Simulation summary

We ran PET-MAD-S 1.6 (machine-learned potential) on Mg2 Pb1 S2 Se1 (space group Cmc2<sub>1</sub>) and found that its cell volume is 647.8 Å³ and its number of atoms in the cell is 24.

We ran PBE on C3 Sn5 (space group P-43m) and found that its unit cell volume (Z = 1) is 166.9 Å³.

We ran r2SCAN+rVV10 on stannite Cu2ZnGeS4 (space group I-42m) and found that its volume of the unit cell (16 atoms) is 292.8 Å³.

We ran PET-MAD-S 1.6+D3(BJ) (machine-learned potential) on Br2 Cu1 F2 Sb1 (space group Pmn2<sub>1</sub>) and found that its unit-cell volume is 231.0 Å³ and its number of atoms in the cell is 12.

We ran PBE on cubic aluminum arsenide and found that its unit-cell volume is 188.4 Å³, its number of formula units Z is 4 and its volume per atom is 23.55 Å³.

When As3 Mg2 P1 Sn2 (space group C2) is calculated with HSE06, the volume of the unit cell is 431.0 Å³, the number of atoms in the cell is 16 and the volume per atom is 26.94 Å³.

When Au2 Ba1 Mg5 (space group Immm) is calculated with r2SCAN, the volume of the conventional unit cell (16 atoms) is 396.8 Å³.

We ran mBEEF on Al2 Cu2 Rh1 (space group P4/m) (remark: doubtful: it relaxed to a cell whose proportions differ from the given one's by over 8%) and found that its unit-cell volume is 126.0 Å³ and its number of formula units Z is 2.

We ran PBE on Hf1 Ni2 O6 Ti1 (space group R3) and found that its unit cell volume (hexagonal axes) is 325.7 Å³ and its number of formula units Z is 3.

We ran SCAN+rVV10 on Al1 Au1 W2 (space group I4/mmm) and found that its unit cell volume is 122.9 Å³ and its number of formula units Z is 2.

We ran r2SCAN+U on Mn1 O6 Pb1 Sb1 (space group P312) and found that its unit-cell volume is 112.8 Å³, its number of atoms in the cell is 9 and its volume per atom is 12.53 Å³.

When Cs1 Rb1 Si1 Te3 (space group C2/m) is calculated with r2SCAN+rVV10, the unit cell volume is 1005 Å³ and the number of formula units Z is 4.

When Al1 Ga1 Mg1 Se2 Te2 (space group C2) is calculated with HSE06, the cell volume is 406.6 Å³ and the number of atoms in the cell is 14.

When Cs3 O4 Sb1 (space group Imm2) is calculated with MACE-MPA-0+D3(BJ) (machine-learned potential), the unit cell volume (16 atoms) is 426.8 Å³.

We ran rVV10 on C12H16Cl2CuN4O8 (space group P-1) and found that its unit-cell volume is 413.3 Å³ and its number of formula units Z is 1.

We ran PBEsol on cubic CoSe2 (space group Pa-3) and found that its conventional cell volume (Z = 4) is 188.5 Å³ and its volume per atom is 15.70 Å³.

When Ga1 Mg3 N1 (space group Pm-3m) is calculated with PBEsol, the unit cell volume is 77.21 Å³ and the number of formula units Z is 1.

We ran LDA on Br1 O1 Sr1 (space group C2/m) and found that its unit cell volume is 274.3 Å³, its number of formula units Z is 4 and its volume per atom is 22.86 Å³.

When As2 Be2 Sr1 (space group I4/mmm) is calculated with r2SCAN, the cell volume V is 185.8 Å³, the number of formula units Z is 2 and the volume per atom is 18.58 Å³.

We ran r2SCAN on lanthanum vanadite (LaVO<sub>3</sub>) (space group Imma) and found that its unit-cell volume is 240.3 Å³ and its number of atoms in the cell is 20.

When Eu1 F3 H1 Mg1 (space group Cmc2<sub>1</sub>) is calculated with r2SCAN, the volume of the unit cell (24 atoms) is 310.6 Å³.

We ran r2SCAN on Au3 Ba6 Br2 (space group C2/m) and found that its cell volume V (22 atoms) is 929.7 Å³.

We ran PBEsol on LiCu2VS4 (space group P-42m) and found that its unit cell volume (16 atoms) is 317.8 Å³.

We ran PBE on In5GaP3As3 (space group P31m) and found that its cell volume V is 323.4 Å³, its number of formula units Z is 1 and its volume per atom is 26.95 Å³.

We ran PBEsol on Nb2 Ta13 (space group P4<sub>2</sub>/mnm) and found that its unit cell volume (Z = 2) is 542.4 Å³.

When Fe1 Rh2 Zn1 (space group Fm-3m) is calculated with r2SCAN, the unit cell volume is 212.0 Å³, the number of atoms in the cell is 16 and the volume per atom is 13.25 Å³.

We ran PBE on Cu3 O4 Y1 (space group Pm-3n) and found that its volume of the unit cell (16 atoms) is 180.2 Å³ and its volume per atom is 11.26 Å³.

We ran r2SCAN+U on Ba3 Cu1 O6 Pt1 (space group C2/c) and found that its cell volume (Z = 4) is 689.9 Å³.

We ran r2SCAN+U on Mg1 Ni4 O9 (space group P2/c) and found that its unit cell volume (Z = 2) is 354.5 Å³.

We ran GFN1-xTB (tight binding) on zinc-blende indium arsenide (space group F-43m) and found that its volume of the conventional unit cell is 225.4 Å³ and its number of atoms in the cell is 8.

When Ba2SrSn3O9 (space group Cmmm) is calculated with PBEsol, the volume of the conventional unit cell is 414.8 Å³ and the number of formula units Z is 2.

We ran r2SCAN on Gd1 La3 O14 Zr4 (space group R-3m) and found that its conventional cell volume (hexagonal axes) is 933.2 Å³ and its number of formula units Z is 3.